Computed values

In the lab, In2O3 (R-3c) shows an optical gap of 3.7 eV (corundum (α)). corundum-type diindium trioxide (R-3c, rhombohedral) (light: lamp, lifetime: 1, gap: HSE06, bands: semilocal) was studied in HSE06, with r²SCAN's spin-orbit correction, where its theoretical bandgap of the PV cell absorber equals 2.79 eV.